Simulation summary

According to TM, strontium yttrium ruthenate (No. 12) (remark: another spin order may be lower) has a magnetic moment of 3.0 μB per formula unit.
According to r2SCAN+rVV10, Rb₂PdP₂ (rubidium palladium phosphide) (No. 63) has a magnetic moment of 0.00 μB per formula unit.